Calculated properties

crystal, symmetry, theory, result
praseodymium cobalt iodide Pr2Co2I, "P63/mmc, hexagonal", r2SCAN+rVV10, modulus of the iodine nuclear quadrupole coupling e²Qq/h 212 MHz; I NQR frequency ν_NQR (highest line) 63.6 MHz
potassium lithium rhenium oxide K4LiReO6, "C2/m, monoclinic", DFT (r2SCAN), modulus of the rhenium nuclear quadrupole coupling e²Qq/h 903 MHz; Re NQR frequency ν_NQR (highest line) 256 MHz